{"formula": "NiPt₆Zn₂", "sg": "Amm2, orthorhombic", "xc": "r²SCAN", "cell volume V [Å³]": 516.2, "number of atoms in the cell": 36, "volume per atom [Å³]": 14.34}